DFT results

formula & space group & system & theory & result \\
\hline
AlB2-type YB2 & P6/mmm, hexagonal & - & r²SCAN & interband ε2 (0.5 eV) 0.00; interband ε2 (0.75 eV) 0.08; interband ε2 (1 eV) 0.51; interband ε2 (1.25 eV) 1.2; interband ε2 (1.5 eV) 5.5; interband ε2 (2 eV) 7.9 \\
MgSn2Se3 & P-3m1, trigonal & - & LDA & density of states within about 0.2 eV of the Fermi level 0.036 states/eV per atom \\
YBr3 & R-3, rhombohedral & holes & HSE06 + SOC & Seebeck coefficient at 600 K (doping 1e+18 per cm³) 649 μV/K; Seebeck coefficient at 600 K (doping 1e+19 per cm³) 451 μV/K; Seebeck coefficient at 600 K (doping 1e+20 per cm³) 260 μV/K; Seebeck coefficient at 600 K (doping 1e+21 per cm³) 108 μV/K \\
ThPa2Fe & Cmcm, orthorhombic & - & r²SCAN & volume 23 Å³ per atom \\
Co7Ni2 & P-31m, trigonal & - & r²SCAN & site moments (Ni) 0.73 μB \\
C4H8Br4O2Sn & Pbcn & - & r2SCAN+rVV10 & distance to the next valence band 0.00 eV \\
C7H10Se5 & P1, triclinic & - & rVV10 & volume 13 Å³ per atom \\
Li(O2)4 & P2/m, monoclinic & - & r2SCAN+rVV10 & nearest neighbours (O–O) 1.20 Å; nearest neighbours (Li–O) 2.06 Å \\